DFT results

Cu2HgGeSe2Te2 (C2) was studied in r2SCAN, where its formation energy equals -0.21 eV per atom.
Within r2SCAN, CaNiIrGe2 (I-4m2) is found to have an electrons per atom (filled shells, Ge 4p) of 3.2 and a band centre from the Fermi level (filled shells, Ge 4p) of -3.88 eV.
Within r²SCAN+rVV10 and r²SCAN, Sr(OH)2·H2O (Pmc21) (remark: signs depend on the cell's orientation) is found to have a piezoelectric stress coefficient (e15) of -0.07 C/m², a piezoelectric stress coefficient (e24) of -0.25 C/m², a piezoelectric stress coefficient (e31) of 0.03 C/m², a piezoelectric stress coefficient (e32) of -0.10 C/m² and a piezoelectric stress coefficient (e33) of 0.18 C/m².
Within SevenNet-l3i5 (machine-learned potential), Hf2GaC (R-3m) is found to have a lowest optical phonon at the zone centre (negative if imaginary) of 103.2 cm⁻¹.
Within r²SCAN+U shifted to the HSE06 gap, MoF3 (molybdenum trifluoride) (R-3c) is found to have a refractive index at 589 nm (across c) of 1.66 and a refractive index at 589 nm (along c) of 1.68.
Within r²SCAN+D4, YbSbSe3(100) surface (P2_1/c) is found to have a surface energy of 0.24 J/m².
Within r²SCAN+rVV10, the (010) surface plane of KP (potassium monophosphide) (P2_12_12_1) (K termination above P and K, from the bulk band edges) is found to have a surface ionization energy of 1.91 eV.
Within r2SCAN, Ag2Cu3O6 (P-1) is found to have a net magnetic moment of 0.00 μB per atom.